According to r2SCAN+D3(BJ), MoSeTe (space group Pm) has a unit cell volume of 279.5 Å³ and a number of atoms in the cell of 12.
At the PBEsol level, PtTiSi (space group F-43m) shows a unit-cell volume of 198.9 Å³ and a number of formula units Z of 4.
According to revTPSS, Mo3Zn2O8 (space group P6_3mc) has a cell volume of 288.6 Å³ and a number of formula units Z of 2.
According to r²SCAN, indium phosphide (space group I-4m2) has a unit cell volume (Z = 2) of 103.2 Å³.
According to r²SCAN, SnCdS2 (space group Pmmm) has a volume of the unit cell (12 atoms) of 269.5 Å³.
At the rSCAN level, SnAlKO4 (space group P31c) shows a cell volume (Z = 2) of 241.5 Å³ and a volume per atom of 17.25 Å³.
At the r²SCAN level, YSc2InN (space group P4/mmm) shows a conventional cell volume (Z = 1) of 96.30 Å³.
According to revPBE+D3, wurtzite gallium nitride (space group P6_3mc) has a conventional cell volume of 45.92 Å³ and a number of formula units Z of 2.
According to r²SCAN, AlBaNaF6 (space group F-43m) has a cell volume V of 520.6 Å³ and a number of formula units Z of 4.
According to r²SCAN, Cu3PSe3S (space group Cm) has a conventional cell volume of 313.1 Å³ and a number of atoms in the cell of 16.
According to r²SCAN, GdRh3Pb2 (space group P-3m1) has a unit cell volume (Z = 1) of 115.0 Å³.
According to r2SCAN+rVV10, VPtSbS6 (space group P2_1/m) has a conventional cell volume of 1464 Å³ and a number of atoms in the cell of 72.
At the PBEsol level, Au4ZrMg3 (space group Im-3m) shows a cell volume V of 288.1 Å³ and a number of atoms in the cell of 16.
According to AM05, Nb3C2 (space group P4/mbm) has a unit cell volume of 117.6 Å³, a number of atoms in the cell of 10 and a volume per atom of 11.76 Å³.
According to r2SCAN+rVV10, ReNa2Cl6 (space group R-3) has a unit cell volume (hexagonal axes, Z = 3) of 648.5 Å³ and a volume per atom of 24.02 Å³.
According to rev-vdW-DF2, In3MgBa2 (space group Cm) (remark: doubtful: the cell isn't fully relaxed) has a conventional cell volume of 400.9 Å³ and a number of formula units Z of 2.